W2S3Se [P21/m] was studied in PET-MAD-S 1.6+D3(BJ) (machine-learned potential), where its unit-cell volume equals 224.5 Å³ and its number of formula units Z equals 2.
defect chalcopyrite HgGa2S4 was studied in DFT-LDA, where its volume of the conventional unit cell (Z = 2) equals 299.0 Å³.
HfZr3O8 [Pm] was studied in DFT (PBEsol), where its unit cell volume equals 140.1 Å³, its number of formula units Z equals 1 and its volume per atom equals 11.67 Å³.
Within r2SCAN+rVV10, Y2TeSeS [R3m] is found to have a unit cell volume (hexagonal axes, Z = 3) of 431.6 Å³.
Within DFT (PBEsol), SnHf2SiO8 [C2/m] is found to have a volume of the unit cell of 268.2 Å³ and a number of formula units Z of 2.
Within DFT (PBE), α-NiS is found to have a volume of the conventional unit cell (Z = 2) of 53.50 Å³.
Within r2SCAN+rVV10, CdI2-type NiO2 is found to have a unit cell volume (Z = 1) of 28.83 Å³.
Within DFT (r2SCAN), Pt2CuB [P-3m1] is found to have a unit-cell volume of 52.58 Å³ and a number of formula units Z of 1.
Ca2Sn [P-62m] was studied in DFT (r2SCAN), where its volume of the conventional unit cell equals 291.1 Å³ and its number of atoms in the cell equals 9.
Cd6Te5Se [P31m] was studied in DFT (PBE), where its unit cell volume equals 421.5 Å³, its number of formula units Z equals 1 and its volume per atom equals 35.13 Å³.
Within DFT (PBEsol), VMo5ZrN7 [R3m] is found to have a unit cell volume (hexagonal axes, 42 atoms) of 422.5 Å³.
Mg2MnWO6 [R3] was studied in hybrid DFT (HSE06), where its volume of the conventional unit cell (hexagonal axes, Z = 3) equals 325.8 Å³.
BiSe [P63/mmc] was studied in PBE+D3(BJ), where its unit cell volume (Z = 2) equals 107.0 Å³.
MnFe2Co2 [C2/m] was studied in DFT (PBEsol) (remark: doubtful), where its cell volume V equals 103.0 Å³, its number of atoms in the cell equals 10 and its volume per atom equals 10.30 Å³.
Within DFT (r2SCAN), RaTa2O6 [P-31m] is found to have a unit cell volume of 146.0 Å³ and a number of formula units Z of 1.
FrCoF4 [P-1] was studied in r2SCAN+U, where its unit cell volume equals 223.1 Å³ and its number of atoms in the cell equals 12.
rocksalt SrSe was studied in optB88-vdW, where its unit cell volume (8 atoms) equals 247.2 Å³.
Within r2SCAN+rVV10, CsAgSb2Cl8 [P-1] is found to have a conventional cell volume (12 atoms) of 349.3 Å³ and a volume per atom of 29.11 Å³.
In2Ga3AlP6 [Cm] was studied in DFT-LDA, where its volume of the conventional unit cell equals 470.3 Å³, its number of formula units Z equals 2 and its volume per atom equals 19.60 Å³.
Within DFT (r2SCAN), Sr2Se3 [P-1] is found to have a conventional cell volume (Z = 1) of 151.0 Å³ and a volume per atom of 30.20 Å³.
TiRu [P4/nmm] was studied in DFT (PBEsol), where its volume of the conventional unit cell equals 58.11 Å³, its number of atoms in the cell equals 4 and its volume per atom equals 14.53 Å³.
Y3Rh2AgIn3 [P-62m] was studied in DFT (r2SCAN), where its conventional cell volume equals 195.7 Å³ and its number of atoms in the cell equals 9.
Ta2WNbC4 [Cmmm] was studied in MACE-MPA-0 (machine-learned potential), where its unit cell volume (16 atoms) equals 177.1 Å³.
Ruddlesden–Popper Cs2CdCl4 was studied in PET-OMAD-S (machine-learned potential), where its unit cell volume (Z = 2) equals 458.4 Å³.